Calculated properties

* AlN (F-43m, cubic), density: 18, kelvin: 300, masses: electron 0.8 hole 8.53: the equilibrium of donors and electrons depth of EF below the CBM at 300 K 0.09 eV, degree of dopant compensation by native defects 0.0 %